Computed values

Ga2PN in P-4m2; DFT-LDA; volume of the conventional unit cell 61.52 Å³; number of formula units Z 1; volume per atom 15.38 Å³
HfTi3S2O6 in C2/m; WC; volume of the conventional unit cell 303.2 Å³; number of atoms in the cell 24
Ni8O9 in P-31m; r2SCAN+U; volume of the conventional unit cell (17 atoms) 160.1 Å³
TaRu3 in P6_3/mmc; DFT (PBEsol); volume of the conventional unit cell (8 atoms) 114.6 Å³
CaRh3InGe in P-6m2; DFT (PBEsol); volume of the conventional unit cell 109.2 Å³; number of formula units Z 1
PdAuSn6Bi2 in C2; r2SCAN+rVV10; volume of the conventional unit cell 509.5 Å³; number of formula units Z 2
MnTcBr6 in P312; r2SCAN+U+rVV10; volume of the conventional unit cell 228.4 Å³; number of atoms in the cell 8
Cd4SSeTe2 in Pmm2; Stillinger-Weber (force field); volume of the conventional unit cell 239.3 Å³; number of atoms in the cell 8
Al2SiSe in R32; HSE06 hybrid DFT; volume of the conventional unit cell (hexagonal axes, Z = 9) 1047 Å³; volume per atom 29.09 Å³
Y2CoRu3 in R-3m; r2SCAN meta-GGA; volume of the conventional unit cell (hexagonal axes) 308.7 Å³; number of atoms in the cell 18
LaAlGa2O6 in R-3; MACE-MPA-0 (machine-learned potential); volume of the conventional unit cell (hexagonal axes) 383.0 Å³; number of formula units Z 3; volume per atom 12.77 Å³
SrZn2Ge2 in I4/mmm; r2SCAN meta-GGA; volume of the conventional unit cell (Z = 2) 202.7 Å³
Pt3Cd3Ga2 in Pmm2; DFT (PBE); volume of the conventional unit cell 148.3 Å³; number of formula units Z 1
HfWZr2C4 in Pmmm; r2SCAN meta-GGA; volume of the conventional unit cell 96.69 Å³; number of atoms in the cell 8
MgHg4S2Se3 in R3m; PET-OMat-S (machine-learned potential); volume of the conventional unit cell (hexagonal axes) 852.1 Å³; number of formula units Z 3
Lu2ScAlO6 in I4/m; SevenNet-0 (machine-learned potential); volume of the conventional unit cell (Z = 2) 221.6 Å³